DFT results

| crystal | case | theory | remark | SD of vertical charge transition level from E_VBM across defect sites (q: 0 → +1) [eV] |
|---|---|---|---|---|
| melt-quenched amorphous Al₂O₃ | F_O | hybrid DFT (HSE06) | this method missed its lab check; a learned potential made the glass | 0.39 |